{"formula": "Y₂MnPt₃Ge₄", "sg": "P-4m2", "xc": "r2SCAN meta-GGA", "bulk modulus [GPa]": 130}
{"formula": "FeInTeO₆", "sg": "P-42₁m", "xc": "r2SCAN meta-GGA", "bulk modulus [GPa]": 190}
{"formula": "TiRh₂Pd", "sg": "P4/mmm", "xc": "r2SCAN meta-GGA", "bulk modulus [GPa]": 235}
{"formula": "Sc₂Pt₃Cu₂", "sg": "C2/m", "xc": "r2SCAN meta-GGA", "bulk modulus [GPa]": 139}
{"formula": "orthorhombic CaZrO3", "sg": "Pnma", "xc": "MS2", "bulk modulus [GPa]": 161, "experimental value": "bulk modulus 154 GPa"}
{"formula": "Bi₂₄OsAs₇S₄₈", "sg": "P1", "xc": "r2SCAN+rVV10", "bulk modulus [GPa]": 27}
{"formula": "CaCu₂Ga₅", "sg": "Immm", "xc": "r2SCAN meta-GGA", "bulk modulus [GPa]": 78}
{"formula": "Be(NO₃)₂", "sg": "I-42d", "xc": "r2SCAN+rVV10", "bulk modulus [GPa]": 11}
{"formula": "HfZr₃C₂", "sg": "R-3m", "xc": "r2SCAN meta-GGA", "bulk modulus [GPa]": 138}
{"formula": "Cu2CdTiS2Se2", "sg": "Fmm2", "xc": "PET-OMat-S+D3(BJ) (machine-learned potential)", "bulk modulus [GPa]": 74}
{"formula": "MgNi₄Sn₆", "sg": "I-42m", "xc": "r2SCAN meta-GGA", "bulk modulus [GPa]": 92}
{"formula": "YCu₂", "sg": "Imma", "xc": "rev-vdW-DF2", "bulk modulus [GPa]": 86}
{"formula": "LaCuIn₅", "sg": "P4/mmm", "xc": "r2SCAN meta-GGA", "bulk modulus [GPa]": 59}
{"formula": "CdBe₅S₅Se", "sg": "P3m1", "xc": "DFT (PBEsol)", "bulk modulus [GPa]": 84}
{"formula": "Zr4Si4Se3S", "sg": "I4mm", "xc": "r2SCAN meta-GGA", "bulk modulus [GPa]": 83}
{"formula": "BaAgTaS₄", "sg": "P2₁/m", "xc": "r2SCAN+rVV10", "bulk modulus [GPa]": 30}